Simulation summary

formula; space group; functional; ratio of POP to total scattering rate for holes in the pristine crystal at T = 600 K [%]; AMSET p-type PF_best/PF_worst at 600 K and the optimal doping for the best axis; doping-optimised p-type AMSET power factor along the most favourable axis at 600 K [μW/(cm K²)]; AMSET electrical conductivity at 600 K for a hole concentration of 10¹⁹ cm⁻³ [S/cm]; AMSET carrier mobility at a p-type doping level of 10¹⁹ cm⁻³ and T = 600 K [cm² V⁻¹ s⁻¹]
Ag2InGaS4; I-4; AMSET without the carriers' screening of phonons (r²SCAN's bands fitted to HSE06's, with spin-orbit coupling); 86; 1.1; 9.2; 9; 6
Sr4ZrN4; P-1, triclinic; AMSET without the carriers' screening of phonons (r²SCAN's bands fitted to HSE06's, with spin-orbit coupling); 96; 3.8; 2.6; 2; 1
LiSi2N3; Cmc2_1, orthorhombic; AMSET without the carriers' screening of phonons (r²SCAN's bands fitted to HSE06's, with spin-orbit coupling); 84; 2.8; 12.3; 6; 4
Sr3InP3; Pnma; AMSET without the carriers' screening of phonons (r²SCAN's bands fitted to HSE06's, with spin-orbit coupling); 98; 10.7; 5.6; 10; 6